DFT-r2SCAN run on GaNa3B4O9 [P2_1/m] finished: bulk modulus B0 = 63 GPa
DFT-r2SCAN run on ZrSrGeO5 [C2/c] finished: bulk modulus B0 = 107 GPa
MACE-MPA-0+D3(BJ) (machine-learned potential) run on Ba2Ca2Zn2BiAs3 [Cm] finished: bulk modulus B0 = 44 GPa
DFT-PBEsol run on NbWSi4 [P4/nmm] finished: bulk modulus B0 = 207 GPa